CdGaMgTi in Pmmm, #47 | DFT-PBEsol | volume of the conventional unit cell 69.66 Å³ | number of atoms in the cell 4
HfTiN2 in P4/mmm | DFT-PBE | unit cell volume 42.91 Å³ | number of atoms in the cell 4
AlAsGa2P2 in C2221, #20 | DFT-PBEsol | unit cell volume (Z = 4) 504.3 Å³
Bi3MnRu in Cmmm, #65 | MACE-MPA-0 (machine-learned potential) | volume of the unit cell 504.8 Å³ | number of formula units Z 4
CrTe4Y2 in Fd-3m, #227 | DFT-PBE | conventional cell volume (56 atoms) 1917 Å³
As2K3S8Sm in C2/c, #15 | optB86b-vdW | volume of the conventional unit cell (Z = 4) 1510 Å³
hexagonal lanthanum oxysulphide | optB88-vdW | cell volume V 99.05 Å³ | number of formula units Z 1 | volume per atom 19.81 Å³
zinc-blende mercuric telluride | DFT-PBEsol | unit cell volume 276.8 Å³ | number of formula units Z 4 | volume per atom 34.60 Å³
IrSnSr in P4/nmm, #129 | DFT (LDA) | unit cell volume 144.7 Å³ | number of atoms in the cell 6
Al4Ga2Pt3 in P-3m1, #164 | DFT-r2SCAN | volume of the unit cell 154.9 Å³ | number of formula units Z 1
Ga2AlNSb2 in Imm2 | DFT-PBEsol | conventional cell volume 251.4 Å³ | number of atoms in the cell 12
AuGa2Pd6 in Fmmm, #69 | DFT-r2SCAN | cell volume (Z = 4) 541.4 Å³ | volume per atom 15.04 Å³